crystal & symmetry & theory & r2SCAN spin splitting at the conduction band minimum [meV] & r²SCAN VB-edge uniaxial spin fraction [%] & VB-edge spin splitting Δv from r2SCAN [meV] & r²SCAN linear spin-splitting constant α_VBM [eV Å] \\
\hline
LiMgSb & P63mc & r2SCAN with spin-orbit coupling & 1 & 50 & 44 & 0.54 \\